## zinc metatitanate in Cmc2$_{1}$, No. 36
r²SCAN results
highest linear electro-optical (Pockels) coefficient: 41.6 pm/V
max. electro-optic FOM (n³r): 500 pm/V
maximum n³r/ε with ε along the applied field: 9.22 pm/V

## BiAgCa$_{2}$S$_{4}$ in Fmm2, No. 42
r²SCAN results
highest linear electro-optical (Pockels) coefficient: 63.8 pm/V
max. electro-optic FOM (n³r): 1904 pm/V
maximum n³r/ε with ε along the applied field: 58.1 pm/V

## NaGe3P3 in Pmc21
r²SCAN results
highest linear electro-optical (Pockels) coefficient: 1.98 pm/V
max. electro-optic FOM (n³r): 49.3 pm/V
maximum n³r/ε with ε along the applied field: 4.50 pm/V

## SnPtS in Pca2$_{1}$, No. 29
r²SCAN results
highest linear electro-optical (Pockels) coefficient: 1.60 pm/V
max. electro-optic FOM (n³r): 116 pm/V
maximum n³r/ε with ε along the applied field: 4.54 pm/V

## barium tetragermanate-type BaSi$_{4}$O$_{9}$ in P321, No. 150
r²SCAN results
highest linear electro-optical (Pockels) coefficient: 0.90 pm/V
max. electro-optic FOM (n³r): 4.46 pm/V
maximum n³r/ε with ε along the applied field: 0.54 pm/V